Computed values

PET-OMat-S (machine-learned potential) run on RuRhPt2Al4 in P4mm finished: Voigt–Reuss–Hill shear modulus = 79.91 GPa, Young's modulus (Voigt–Reuss–Hill average) = 210.1 GPa, c11 = 259.6 GPa, c12 = 174.4 GPa, c13 = 126.2 GPa, c33 = 329.5 GPa
MACE-MPA-0 (machine-learned potential) run on AuAlO2 in Pna21 finished: Voigt–Reuss–Hill shear modulus = 32.73 GPa, Young's modulus (Voigt–Reuss–Hill average) = 88.83 GPa, Poisson's ratio νH in the Hill approximation = 0.357, longitudinal sound speed in the polycrystalline material = 4.463 km s⁻¹, isotropic aggregate VS = 2.105 km s⁻¹, Debye characteristic temperature from elastic data = 290.0 K
SevenNet-0+D3(BJ) (machine-learned potential) run on RbLi3S2 in #12 finished: Voigt–Reuss–Hill shear modulus = 15.27 GPa, Young's modulus (Voigt–Reuss–Hill average) = 38.79 GPa, Poisson's ratio νH in the Hill approximation = 0.270, longitudinal sound speed in the polycrystalline material = 4.470 km s⁻¹, isotropic aggregate VS = 2.510 km s⁻¹, Debye characteristic temperature from elastic data = 309.2 K
PET-MAD-S 1.6 (machine-learned potential) run on Ta2Te2Se3S3 in #5, (2,2) superlattice finished: Voigt–Reuss–Hill shear modulus = 23.50 GPa, Young's modulus (Voigt–Reuss–Hill average) = 56.16 GPa, Poisson's ratio νH in the Hill approximation = 0.195, longitudinal sound speed in the polycrystalline material = 3.078 km s⁻¹, isotropic aggregate VS = 1.895 km s⁻¹, Debye characteristic temperature from elastic data = 215.5 K
PET-OMat-S (machine-learned potential) run on Cs4TeSeS4 in #8 finished: Voigt–Reuss–Hill shear modulus = 5.50 GPa, Young's modulus (Voigt–Reuss–Hill average) = 14.26 GPa, Γ-point frequency of the computational cell's topmost phonon branch = 359.5 1/cm, Poisson's ratio νH in the Hill approximation = 0.298, longitudinal sound speed in the polycrystalline material = 2.254 km s⁻¹, isotropic aggregate VS = 1.209 km s⁻¹
PET-OMAD-S (machine-learned potential) run on Ag5Zn4Al in #123 finished: Voigt–Reuss–Hill shear modulus = 20.05 GPa, Young's modulus (Voigt–Reuss–Hill average) = 56.53 GPa, c11 = 106.7 GPa, c12 = 104.8 GPa, c13 = 102.3 GPa, c33 = 111.9 GPa
PBEsol run on ZrSiN2O in #9 finished: Voigt–Reuss–Hill shear modulus = 47.51 GPa, Young's modulus (Voigt–Reuss–Hill average) = 127.1 GPa, Poisson's ratio νH in the Hill approximation = 0.338, longitudinal sound speed in the polycrystalline material = 7.407 km s⁻¹, isotropic aggregate VS = 3.666 km s⁻¹
PET-OMat-S (machine-learned potential) run on TaNbSn in #107 finished: Voigt–Reuss–Hill shear modulus = 76.91 GPa, Young's modulus (Voigt–Reuss–Hill average) = 197.6 GPa, c11 = 222.4 GPa, c12 = 129.7 GPa, c13 = 103.2 GPa, c33 = 260.6 GPa
LDA run on Ca2CdO3 in #71, cell parameters taken from Ca2MgO3 finished: Voigt–Reuss–Hill shear modulus = 86.68 GPa, Young's modulus (Voigt–Reuss–Hill average) = 225.5 GPa, Poisson's ratio νH in the Hill approximation = 0.301, longitudinal sound speed in the polycrystalline material = 7.401 km s⁻¹, isotropic aggregate VS = 3.951 km s⁻¹
PET-MAD-S 1.6 (machine-learned potential) run on HfZn3AlGa2 in P1 finished: Voigt–Reuss–Hill shear modulus = 47.93 GPa, Young's modulus (Voigt–Reuss–Hill average) = 121.1 GPa, Γ-point frequency of the computational cell's topmost phonon branch = 336.2 1/cm, configurational energy relative to the ordered C2/m structure containing 67% unlike pairs = 2.519 meV per atom, Poisson's ratio νH in the Hill approximation = 0.263, longitudinal sound speed in the polycrystalline material = 4.548 km s⁻¹
PET-OMat-S (machine-learned potential) run on TiTcPdAl in #216 finished: Voigt–Reuss–Hill shear modulus = 89.14 GPa, Young's modulus (Voigt–Reuss–Hill average) = 229.6 GPa, c11 = 296.0 GPa, c12 = 122.6 GPa, c44 = 90.79 GPa, Poisson's ratio νH in the Hill approximation = 0.288
PET-OMat-S+D3(BJ) (machine-learned potential) run on InAl2S3 in C2/m finished: Voigt–Reuss–Hill shear modulus = 15.47 GPa, Young's modulus (Voigt–Reuss–Hill average) = 38.76 GPa, Poisson's ratio νH in the Hill approximation = 0.253
MACE-MPA-0 (machine-learned potential) run on Ru5Ni2Si2Ge2 in #156 finished: Voigt–Reuss–Hill shear modulus = 33.58 GPa, Young's modulus (Voigt–Reuss–Hill average) = 95.89 GPa, c11 = 325.8 GPa, c12 = 230.6 GPa, c13 = 144.7 GPa, c33 = 313.3 GPa
SevenNet-0 (machine-learned potential) run on RbTlSc2S4 in P-6m2 finished: Voigt–Reuss–Hill shear modulus = 22.06 GPa, Young's modulus (Voigt–Reuss–Hill average) = 57.13 GPa, c11 = 77.00 GPa, c12 = 28.71 GPa, c13 = 29.67 GPa, c33 = 88.78 GPa
PBEsol run on pyrite-type tin dioxide in #205 finished: Voigt–Reuss–Hill shear modulus = 105.3 GPa, Young's modulus (Voigt–Reuss–Hill average) = 271.0 GPa, c11 = 343.8 GPa, c12 = 145.5 GPa, c44 = 109.7 GPa [experimental value: SnO2 (P42/mnm): shear modulus 101.7 GPa, Young's modulus 236 GPa (298 K)]
PBEsol run on CaO (calcium oxide) in #194 finished: Voigt–Reuss–Hill shear modulus = 35.01 GPa, Young's modulus (Voigt–Reuss–Hill average) = 93.36 GPa, energy relative to the rock-salt phase = 90.10 meV per atom, Poisson's ratio νH in the Hill approximation = 0.333 [experimental value: CaO (Fm-3m): Young's modulus 181 GPa (polycrystal, 273 K); CaO (lime, Fm-3m): shear modulus 81.2 GPa (298 K); CaO (rock salt, Fm-3m): Poisson's ratio 0.212 (298 K, Hill average of single-crystal constants, ultrasonic pulse)]
PBEsol run on K2Na4BiAs in Pmm2 finished: Voigt–Reuss–Hill shear modulus = 8.18 GPa, Young's modulus (Voigt–Reuss–Hill average) = 20.43 GPa, Poisson's ratio νH in the Hill approximation = 0.249, longitudinal sound speed in the polycrystalline material = 2.897 km s⁻¹, isotropic aggregate VS = 1.675 km s⁻¹, Debye characteristic temperature from elastic data = 173.8 K
PET-OMat-S (machine-learned potential) run on W2SiP in #99 finished: Voigt–Reuss–Hill shear modulus = 152.4 GPa, Young's modulus (Voigt–Reuss–Hill average) = 374.4 GPa, c11 = 376.3 GPa, c12 = 166.5 GPa, c13 = 139.9 GPa, c33 = 422.9 GPa
PET-OMat-S (machine-learned potential) run on V2MoMn in #51 finished: Voigt–Reuss–Hill shear modulus = 82.54 GPa, Young's modulus (Voigt–Reuss–Hill average) = 219.8 GPa, Poisson's ratio νH in the Hill approximation = 0.331, longitudinal sound speed in the polycrystalline material = 6.425 km s⁻¹, isotropic aggregate VS = 3.227 km s⁻¹, Debye characteristic temperature from elastic data = 455.5 K
SevenNet-0 (machine-learned potential) run on CuAg2C3N3SeS2 in #8 finished: Voigt–Reuss–Hill shear modulus = 3.79 GPa, Young's modulus (Voigt–Reuss–Hill average) = 10.76 GPa, Γ-point frequency of the computational cell's topmost phonon branch = 2207 1/cm, energy of mixing ΔE_mix (reference states: CuAg2C3N3S3 and CuAg2C3N3Se3, both in space group Cm) = -2.350 meV per atom, Poisson's ratio νH in the Hill approximation = 0.418, longitudinal sound speed in the polycrystalline material = 2.941 km s⁻¹
SevenNet-0 (machine-learned potential) run on CaBeAsH in P3m1, on the lattice of CaBePH finished: Voigt–Reuss–Hill shear modulus = 39.50 GPa, Young's modulus (Voigt–Reuss–Hill average) = 101.4 GPa, c11 = 144.8 GPa, c12 = 55.79 GPa, c13 = 47.68 GPa, c33 = 115.5 GPa
vdW-DF2 run on Li6NO5I in #216 finished: Voigt–Reuss–Hill shear modulus = 34.67 GPa, Young's modulus (Voigt–Reuss–Hill average) = 86.06 GPa, c11 = 107.2 GPa, c12 = 29.49 GPa, c44 = 32.14 GPa
SevenNet-l3i5 (machine-learned potential) run on Ca4CoCuAg2N2 in #139 finished: Voigt–Reuss–Hill shear modulus = 34.59 GPa, Young's modulus (Voigt–Reuss–Hill average) = 87.32 GPa, c11 = 83.11 GPa, c12 = 33.23 GPa, c13 = 43.54 GPa, c33 = 184.3 GPa
PET-OMAD-S (machine-learned potential) run on CaAl2Sb2 in #166 finished: Voigt–Reuss–Hill shear modulus = 28.85 GPa, Young's modulus (Voigt–Reuss–Hill average) = 72.08 GPa, c11 = 96.53 GPa, c12 = 24.52 GPa, c13 = 29.73 GPa, c33 = 72.69 GPa
HSEsol run on Sr4CaCu in #123 finished: Voigt–Reuss–Hill shear modulus = 5.83 GPa, Young's modulus (Voigt–Reuss–Hill average) = 15.52 GPa, c11 = 34.89 GPa, c12 = 1.42 GPa, c13 = 11.89 GPa, c33 = 19.43 GPa
PET-OMat-S (machine-learned potential) run on BaInP in P3m1 finished: Voigt–Reuss–Hill shear modulus = 18.41 GPa, Young's modulus (Voigt–Reuss–Hill average) = 46.33 GPa, c11 = 59.63 GPa, c12 = 18.53 GPa, c13 = 22.74 GPa, c33 = 42.36 GPa
SevenNet-0 (machine-learned potential) run on Cs2BaCdAs2 in #5 finished: Voigt–Reuss–Hill shear modulus = 6.87 GPa, Young's modulus (Voigt–Reuss–Hill average) = 17.47 GPa, Γ-point frequency of the computational cell's topmost phonon branch = 146.8 1/cm, relative energy vs. P-4m2 ordering = -7.329 meV per atom, Poisson's ratio νH in the Hill approximation = 0.271, longitudinal sound speed in the polycrystalline material = 2.188 km s⁻¹
EAM (force field) run on Fe2Pt2PdNi in #8 finished: Voigt–Reuss–Hill shear modulus = 53.39 GPa, Young's modulus (Voigt–Reuss–Hill average) = 147.2 GPa, Poisson's ratio νH in the Hill approximation = 0.378, longitudinal sound speed in the polycrystalline material = 4.357 km s⁻¹, isotropic aggregate VS = 1.927 km s⁻¹, Debye characteristic temperature from elastic data = 276.6 K
PET-OMAD-S (machine-learned potential) run on MgInAlS4 in #82 finished: Voigt–Reuss–Hill shear modulus = 16.30 GPa, Young's modulus (Voigt–Reuss–Hill average) = 42.05 GPa, c11 = 46.99 GPa, c12 = 19.26 GPa, c13 = 31.24 GPa, c33 = 45.83 GPa
PBEsol run on AuCuCl6 in R-3 finished: Voigt–Reuss–Hill shear modulus = 14.13 GPa, Young's modulus (Voigt–Reuss–Hill average) = 35.84 GPa, c11 = 37.64 GPa, c12 = 9.38 GPa, c13 = 24.88 GPa, c33 = 59.55 GPa
MACE-MPA-0 (machine-learned potential) run on Nb2TiGeC4 in #156 finished: Voigt–Reuss–Hill shear modulus = 33.13 GPa, Young's modulus (Voigt–Reuss–Hill average) = 92.76 GPa, c11 = 241.3 GPa, c12 = 139.4 GPa, c13 = 150.2 GPa, c33 = 143.0 GPa
AM05 run on LiAlSnPbO6 in #146 finished: Voigt–Reuss–Hill shear modulus = 70.39 GPa, Young's modulus (Voigt–Reuss–Hill average) = 172.3 GPa, c11 = 238.6 GPa, c12 = 84.83 GPa, c13 = 42.91 GPa, c33 = 153.8 GPa